With r²SCAN+SOC, we obtain for CaYAgSe$_3$ (space group P2$_1$/m, monoclinic) a r2SCAN gap with the coupling of 1.07 eV. Calculations on the (10-12) surface of BaCa2Te3 (space group P-3m1) (ending in Te over BaCa2Te, from the bulk band edges) with HSE06 hybrid DFT yield a surface electron affinity of 2.7 eV. With r²SCAN+rVV10, we obtain for C$_{12}$H$_{36}$Cl$_2$P$_4$W (space group I$\bar{4}$2m, tetragonal) an effective density of valence states at 300 K of 1e+21 per cm³, a distance to the next valence band of its spin of 0.00 eV and a distance to the valence top of the other spin of 0.12 eV. With r2SCAN meta-GGA, we obtain for PtP3 (space group Im-3) a net magnetic moment of 0.0 μB per atom. Calculations on TlAgPuCl$_5$ (space group C2/c, monoclinic) with r²SCAN+rVV10 yield a sizes of spin moments (with spin-orbit coupling, Pu) of 4.54 μB and a net spin moment (with spin-orbit coupling) of 4.86 μB per formula unit. With r2SCAN meta-GGA, we obtain for Zr2NiRhCu2In2 (space group P-4m2) a unscreened plasma energy of free electrons of 3.45 eV, a least unscreened plasma energy over polarisations of 3.37 eV, a lowest plasmon of 13.83 eV, a sunlight absorbed by an opaque piece of 48 %, a daylight through a 10 nm film of 28 % and a width of hyperbolic range of 0.00 eV. With HSE06 hybrid DFT, we obtain for Li$_2$Nb(PO$_4$)$_2$ (space group Pnnm, orthorhombic) a calculated least direct gap of 2.26 eV. With r²SCAN+rVV10, we obtain for C$_{16}$H$_{20}$Cl$_2$CuN$_8$O$_6$ (space group P$\bar{1}$, triclinic) a field gradient Vzz (Cu) of -14.7 ×10²¹ V/m², a field gradient's asymmetry (Cu) of 0.33, a quadrupole coupling size (Cu) of 78.0 MHz, a highest NQR line (Cu) of 39.7 MHz, a field gradient Vzz (Cl) of 10.2 ×10²¹ V/m² and a field gradient's asymmetry (Cl) of 0.15. With AM05, we obtain for SnGe2Te6 (space group C2/c) a volume of 35 Å³ per atom. Calculations on Ca$_3$N (space group P6$_3$/mcm, hexagonal) with r²SCAN+rVV10 yield a resistivity times mean free path along worst axis of 32.3 ×10⁻¹⁶ Ω m². With r²SCAN+rVV10, we obtain for La$_3$CSb (space group P6$_3$/mmc, hexagonal) a net spin moment (with spin-orbit coupling) of 0.92 μB per formula unit. With HSE06 hybrid DFT, we obtain for davemaoite (CaSiO$_3$) (space group Pm$\bar{3}$m, cubic) a bulk modulus of 244 GPa. Experimentally, CaSiO3 (Pm-3m) has a bulk modulus of 232 GPa (cubic perovskite, extrapolated to zero pressure, with K' = 4.8, multiple-anvil P-V-T). With r²SCAN+U, we obtain for FeCrO3 (space group R3c) a shear modulus of 108 GPa and a Young's modulus of 279 GPa. With PET-OMat-S (machine-learned potential), we obtain for AlZn$_3$ (space group R$\bar{3}$m, rhombohedral) (-1.5% biaxial strain in the (0001) plane) (remark: without LO-TO splitting) a highest zone-center phonon frequency of 220 cm⁻¹. Calculations on Tl$_2$AgCuBr$_6$ (space group P2$_1$/c, monoclinic) with r²SCAN+U+rVV10 yield a resistivity times mean free path along worst axis of 137 ×10⁻¹⁶ Ω m². With r²SCAN+rVV10 with HSE06 band edges, we obtain for Se vacancy in AgMg2AlSe4 (space group I-42m) a transition level above valence band (+2/0) of 0.96 eV, a transition level below conduction band (+2/0) of 1.94 eV, a transition level above valence band (0/-1) of 2.79 eV and a transition level below conduction band (0/-1) of 0.12 eV.